First-principles data

C13H14N4S (Pc, #7) by r2SCAN + SOC => valence spin splitting 5 meV, valence spin splitting coefficient α 0.05 eV Å, conduction spin splitting 0.00 meV
indium oxybromide (InOBr) (Pmmn, #59) by r2SCAN + SOC => valence spin splitting 0.00 meV, valence spin splitting coefficient α 0.00 eV Å, conduction spin splitting 0.00 meV, conduction spin splitting coefficient α 0.00 eV Å
C10H6F2N4 (P-1, #2) by r2SCAN + SOC => valence spin splitting 0.00 meV, valence spin splitting coefficient α 0.00 eV Å, conduction spin splitting 0.00 meV, conduction spin splitting coefficient α 0.00 eV Å
RbZnP (P-6m2, #187) by r2SCAN + SOC => valence spin splitting 0.00 meV, conduction spin splitting 0.00 meV
ordered Ba0.5Sr0.5Sb (P-62m, #189) by r2SCAN + SOC => valence spin splitting 0.00 meV, conduction spin splitting 0.00 meV
Cu2CdSnTe3S (Cm, #8) by r2SCAN + SOC => valence spin splitting 84 meV, valence spin splitting coefficient α 1.8 eV Å, conduction spin splitting 26 meV, conduction spin splitting coefficient α 0.86 eV Å
NH4SbF6 (C2/c, #15) by r2SCAN + SOC => valence spin splitting 0.00 meV, valence spin splitting coefficient α 0.00 eV Å, conduction spin splitting 0.00 meV, conduction spin splitting coefficient α 0.00 eV Å
Cs3Ca2HgF9 (P-3m1, #164) by r2SCAN + SOC => valence spin splitting 0.00 meV, valence spin splitting coefficient α 0.00 eV Å, conduction spin splitting 0.00 meV, conduction spin splitting coefficient α 0.00 eV Å
RbCuTeBr6 (C2, #5) by r2SCAN + SOC => valence spin splitting 23 meV, valence spin splitting coefficient α 0.11 eV Å, conduction spin splitting 300 meV
C14H14AgClN4O6 (C2/c, #15) by r2SCAN + SOC => valence spin splitting 0.00 meV, valence spin splitting coefficient α 0.00 eV Å, conduction spin splitting 0.00 meV, conduction spin splitting coefficient α 0.00 eV Å
K2SrNb6F18 (R-3) by r2SCAN + SOC => valence spin splitting 0.00 meV, valence spin splitting coefficient α 0.00 eV Å, conduction spin splitting 0.00 meV, conduction spin splitting coefficient α 0.00 eV Å
C6H8N12Zn (P-1, #2) by r2SCAN + SOC => valence spin splitting 0.00 meV, valence spin splitting coefficient α 0.00 eV Å, conduction spin splitting 0.00 meV, conduction spin splitting coefficient α 0.00 eV Å
BiAlO3 (C2/c) by r2SCAN + SOC => valence spin splitting 0.00 meV, valence spin splitting coefficient α 0.00 eV Å, conduction spin splitting 0.00 meV, conduction spin splitting coefficient α 0.00 eV Å
CaSbAsO6 (P-31c) by r2SCAN + SOC => valence spin splitting 0.00 meV, valence spin splitting coefficient α 0.00 eV Å, conduction spin splitting 0.00 meV, conduction spin splitting coefficient α 0.00 eV Å
C17H15N3OS (P-1) by r2SCAN + SOC => valence spin splitting 0.00 meV, valence spin splitting coefficient α 0.00 eV Å, conduction spin splitting 0.00 meV, conduction spin splitting coefficient α 0.00 eV Å
lithium scandium bromide (Li3ScBr6) (C2, #5) by r2SCAN + SOC => valence spin splitting 0.00 meV, valence spin splitting coefficient α 0.06 eV Å, conduction spin splitting 0.00 meV